Calculated properties

trigonal Ca2S3Sc [P-3m1] / r2SCAN / unscreened plasma energy of free electrons: 3.10 eV / least unscreened plasma energy over polarisations: 1.40 eV / lowest plasmon: 1.73 eV / interband onset: 0.99 eV / width of clear window above plasmon: 0.00 eV / sunlight absorbed by an opaque piece: 66 %
cubic P6Pd20Y3(110) surface [Fm-3m], Pd termination above Pd2P2, 4 Pd and Y3Pd6P2 / r2SCAN / work function: 4.74 eV
triclinic F2NiS2 [P-1] / r2SCAN+rVV10 / magnetic moment: 0.00 μB/atom
orthorhombic ordered Ba0.5Sr0.5InN [Imma] / PBEsol / lowest optical phonon at the zone centre (negative if imaginary): 53.38 cm⁻¹
rhombohedral Al3GePu2 [R-3m] / r2SCAN / volume: 19.8 Å³/atom
C26H26S2 [P-1] / SCC-DFTB+LJ (tight binding) / hole mass (harmonic mean over directions): 4.237 m_e
monoclinic Pd5Tl [C2/m] / r2SCAN / volume: 16.0 Å³/atom
monoclinic Cs2NpO6Sr2 [C2/m] / r2SCAN+U / magnetisation: 0.050 T